DFT results

C5FeO5 [#15], external pressure of 1.5 GPa
functional: rVV10
calculated smallest direct gap: 3.318 eV

rock-salt cerium monoxide
functional: r2SCAN+rVV10
largest atomic moment: 0.68 μB
magnetisation: 0.00 T
size of the spin polarisation at Fermi level: 0.00 %
lead of parallel spins over the best other order: -28 meV per magnetic atom

Co3Al [Fm-3m]
functional: DFT-LDA
net magnetic moment: 0.88 μB/atom

Ag2MgSnS4 [#111]
functional: r2SCAN meta-GGA
electron mass (in the ab plane): 0.21 m_e
electron mass (along c): 0.28 m_e

MoW3SSe7 [P3m1]
functional: r2SCAN+D3(BJ)
calculated band gap: 0.91 eV

K2Na3InCl6 [#12]
functional: r2SCAN+rVV10
energy above hull: 44 meV/atom
cohesive energy: 3.28 eV/atom
density: 2.54 g/cm³

Fe6Ga5 [#12], (11-1) surface, top layer a half-occupied layer of Ga, then Ga, Fe, Ga, Fe, 2 Ga and Fe and, on the other side, top layer Fe, then a half-occupied layer of Ga and Fe
functional: r2SCAN meta-GGA
mean surface energy: 1.74 J/m²
mean tensile surface stress averaged over directions: 1.6 N/m

Ir2CuGa3 [#5]
functional: HSE06 hybrid DFT
calculated band gap: 0.00 eV

CdGeN2 [I-42d], Mn on Ge's site
functional: HSE06 hybrid DFT
transition level above valence band (+1/0): 1.55 eV
transition level below conduction band (+1/0): 0.47 eV
transition level above valence band (0/-1): 1.99 eV
transition level below conduction band (0/-1): 0.03 eV

MnTcBr6 [P-31m]
functional: r2SCAN+U+rVV10
field gradient Vzz (Mn): -0.52 ×10²¹ V/m²
field gradient's asymmetry (Mn): 0.04
quadrupole coupling size (Mn): 4.17 MHz
highest NQR line (Mn): 1.25 MHz
field gradient Vzz (Tc): 0.59 ×10²¹ V/m²
field gradient's asymmetry (Tc): 0.05

I-42d AgAlTe2(110) on F-43m AlSb(110)
functional: r2SCAN+rVV10 with dielectric-dependent hybrid r2SCAN band edges
remark: not checked against measurements
valence offset (film less substrate): -0.57 eV
conduction offset (film less substrate): 0.04 eV

Bi6WO12 [#148], CB electrons
functional: HSE06 + spin-orbit coupling
Seebeck coefficient at 900 K (doping 1e+18 per cm³): -678 μV/K
Seebeck coefficient at 900 K (doping 1e+19 per cm³): -480 μV/K
Seebeck coefficient at 900 K (doping 1e+20 per cm³): -289 μV/K
Seebeck coefficient at 900 K (doping 1e+21 per cm³): -128 μV/K

BaGaAlTe4 [#125], hole trapped by its own lattice distortion
functional: r2SCAN+rVV10
remark: no self-trapped carrier was found
trapping energy: 0.00 eV

Mn2NiPtSb2 [R3m]
functional: r2SCAN meta-GGA
shear modulus: 43.3 GPa
Young's modulus: 115 GPa
Poisson ratio: 0.33
density: 9.08 g/cm³
hydrostatic bulk modulus: 114 GPa
universal anisotropy index: 0.16

YGa on 6H-SiC (000-1)
functional: r2SCAN meta-GGA
interface energy: 1.52 J/m²

Hf2InN [R3m], (11-20) surface, 9.6 Å film
functional: DFT (PBEsol)
surface energy: 1.93 J/m2